{"compound": "rhombohedral Ru3CaBa2O9", "space_group": "R-3m, No. 166", "method": "SevenNet-l3i5 (machine-learned potential)", "unit cell volume (hexagonal axes) [Å³]": 621.3, "number of formula units Z": 3}